DFT results

crystal  space group  case  theory  remark  result
2H-CuAlO₂  P6₃/mmc, hexagonal  oxygen vacancy (V_O)  r²SCAN with HSE06 band edges  further charges may be stable  ZPL energy for electron capture by the +1 charge state 2.40 eV; relaxation energy for electron capture in charge state +1 0.57 eV; mean phonon energy Eph for capture of an electron by the +1 charge state 56 meV; lower bound on the electron–phonon coupling strength (Huang–Rhys S) for electron capture at defect charge +1 10.2; classical barrier for nonradiative electron capture in the +1 charge state 1.47 eV; photoluminescence peak energy for radiative recombination of a conduction-band electron with the defect in charge state +1 1.83 eV
monoclinic VRhGa₂  P2₁, monoclinic  -  DFT (r2SCAN)  -  density 8.38 g/cm3; energy relative to competing phases 105 meV per atom; E_coh per atom 4.36 eV per atom; DOS at EF 0.06 per eV per atom
orthorhombic Sc₃Mg₄Au₄  Immm, orthorhombic  -  DFT (r2SCAN)  -  occupation n_3d per Sc atom 1.9; scandium 3d band centre (filled states only, Fermi level at zero) -1.98 eV; occupation n_5d per Au atom 9.7; gold 5d band centre (filled states only, Fermi level at zero) -5.27 eV
trigonal CaRu₂S₆  P3̄1m, trigonal  -  DFT (r2SCAN)  -  GH 62.42 GPa; VRH Young's modulus 155.6 GPa; single-crystal elastic constant C11 194.0 GPa; single-crystal elastic constant C12 85.99 GPa; single-crystal elastic constant C13 60.72 GPa; single-crystal elastic constant C33 137.5 GPa
orthorhombic Li₂CuO₂(103) surface  Immm, orthorhombic  terminated by Li over O  DFT (r2SCAN)  -  surface formation energy 0.85 J/m2
monoclinic IrPt₃Sn₄  P2/m, monoclinic  -  DFT (r2SCAN)  -  ε1 at 633 nm -8.1; imaginary part of the relative permittivity at 633 nm 12
C14H19NO5  P-1  -  r²SCAN+rVV10  -  ⟨q_Bader⟩(C) 0.40 e; ⟨q_Bader⟩(O) -1.18 e; ⟨q_Bader⟩(N) -1.22 e
tetragonal FeNi₂  I4₁/amd, tetragonal  -  DFT (r2SCAN)  -  DOS at the Fermi level 0.95 per eV per atom
trigonal RbRhTe₂  P3̄m1, trigonal  in the KRhTe₂ lattice  DFT (r2SCAN)  -  average nearest-neighbor distance ⟨dNN⟩ 2.897 Å; mean Rb-site bond distance (CN = 14) 3.822 Å
orthorhombic Ga₅As₃Se₃  Pmm2, orthorhombic  chromium substituting for gallium (Cr_Ga), 2g site at (0, 0.34, 0.01), under growth conditions most favorable to the defect  r²SCAN+rVV10 with HSE06 band edges  -  ΔEf(q = +1) with the Fermi energy at the VBM 1.20 eV; ΔEf(q = 0) with the Fermi energy at the VBM 1.28 eV; ΔEf(q = -1) with the Fermi energy at the VBM 2.21 eV; ΔEf(q = -2) with the Fermi energy at the VBM 3.95 eV
orthorhombic SrAuInGa₂  Imm2, orthorhombic  -  DFT (r2SCAN)  -  elastic modulus c11 94.0 GPa; elastic modulus c12 29.5 GPa; elastic modulus c13 57.7 GPa; elastic modulus c22 106 GPa; elastic modulus c23 50.0 GPa; elastic modulus c33 109 GPa
rhombohedral BaHgGa₂Br₈  R3̄, rhombohedral  -  r²SCAN+rVV10  -  magnitude of the Ga quadrupole coupling constant 21.7 MHz; Ga NQR frequency ν_NQR (highest line) 10.9 MHz
Gd3AmZr4O14  R-3m  -  DFT (r2SCAN)  -  electron eff. mass (ab plane) 9.0 mₑ; electron effective mass along the c axis 42 mₑ
triclinic CoMn₂Ti₃(PO₄)₆  P1, triclinic  -  r²SCAN+U  -  elastic modulus c45 -3.1 GPa; elastic modulus c46 -0.4 GPa; elastic modulus c56 0.9 GPa
orthorhombic Mg₄CoSn  Immm, orthorhombic  -  r²SCAN + SOC  -  m_orb(Co) for M ∥ b 0.066 Bohr magnetons; orbital moment of Co for c-axis magnetisation 0.068 Bohr magnetons
hexagonal AuBi  P6₃/mmc, hexagonal  -  r²SCAN+rVV10  -  reflectance (λ = 450 nm) 54 %; reflectance (λ = 550 nm) 54 %; reflectance (λ = 633 nm) 66 %; reflectance (λ = 650 nm) 68 %
orthorhombic BiCd₂O₂(AsO₄)  Cmc2₁, orthorhombic  -  DFT (r2SCAN)  -  modulus of rigidity (G) 27 GPa; tensile modulus 71 GPa
monoclinic TmAc₂ScS₆  P2₁/c, monoclinic  -  DFT (r2SCAN)  -  energy offset between the first and second valence bands 0.04 eV
monoclinic Ca₇Cu₁₆ZnS₁₆  C2, monoclinic  -  r²SCANh  -  density 4.54 g/cm3; energy relative to competing phases 29 meV per atom
tetragonal CaScAgAu  P4mm, tetragonal  -  DFT (r2SCAN)  -  modulus of rigidity (G) 25.3 GPa; tensile modulus 67.3 GPa; Poisson ratio (ν) 0.33; density 7.40 g/cm3; B 65.6 GPa; universal anisotropy index A^U 0.10
KNbO3/AgTaO3 on AgTaO3(001)  -  -  a dielectric-dependent hybrid + SOC  this method failed a lab check: barrier for electrons  conduction-band edge of AgTaO₃ above that of KNbO₃ 0.858 eV
rhombohedral Mg₂Co₃Ga  R3̄m, rhombohedral  -  DFT (r2SCAN)  -  unit-cell parameter a 4.897 Å; lattice parameter c 12.06 Å; density 5.870 g/cm3; average nearest-neighbor distance ⟨dNN⟩ 2.583 Å; shortest Ga–X distance (X in the first shell) 2.458 Å; maximum distance from Ga to its first-shell neighbors 2.458 Å
orthorhombic MnVCl₄  Imma, orthorhombic  -  r²SCAN+U  -  distance to the convex hull 1 meV per atom; density 2.95 g/cm3
amorphous Si92Ca8 oxynitride with 76% N  -  -  r²SCAN+rVV10  a learned potential made the glass  harmonic phonon specific heat at 500 K 0.945 J g⁻¹ K⁻¹; harmonic phonon specific heat at 600 K 1.01 J g⁻¹ K⁻¹
Hf3Cu4Ge2  P-62m  -  DFT (r2SCAN)  -  phonon energy at which the cumulative resistivity at 77 K reaches 50% of its total 13 meV
cubic Ti₆Sn₂N  Fm3̄m, cubic  -  DFT (r2SCAN)  -  modulus of rigidity (G) 39 GPa; tensile modulus 106 GPa
AgCrHfS4  P2/m  -  DFT (r2SCAN)  -  hole effective mass at 31° from [101̄] 0.40 mₑ; effective hole mass parallel to b 1.2 mₑ; hole effective mass at 8° from [101] 1.3 mₑ
tetragonal Mg₃HfRh₄(101) surface  P4/mmm, tetragonal  terminated by half a layer of Mg over 2 Rh  DFT (r2SCAN)  -  average surface stress (fxx + fyy)/2 (positive in tension) 1.4 N/m
Th4Pt3Au  Imm2  -  DFT (r2SCAN)  -  ρλ along the worst axis 18.9 ×10⁻¹⁶ Ω m²
rhombohedral Y₂MnRu₃  R3̄m, rhombohedral  -  DFT (r2SCAN)  -  Vzz at the Ru nucleus -3.03 ×10²¹ V/m²; asymmetry parameter of the electric field gradient at Ru 0.16; magnitude of the Ru quadrupole coupling constant 33.7 MHz; Ru NQR frequency ν_NQR (highest line) 10.1 MHz
trigonal Ge₂Sb₂Te₅ (0001) covered by cubic ZrMo₂ (111)  -  -  r²SCAN+rVV10  this method failed a lab check: work of separation  work per unit area to separate the interface into two free surfaces 2.88 J/m2
tetragonal Zr₃GeO₈ (001) deposited on tetragonal SrO₂ (001)  -  -  r²SCAN+rVV10 with HSE06 band edges  -  valence-band edge of Zr₃GeO₈ above that of SrO₂ -1.76 eV; conduction-band edge of Zr₃GeO₈ above that of SrO₂ -0.75 eV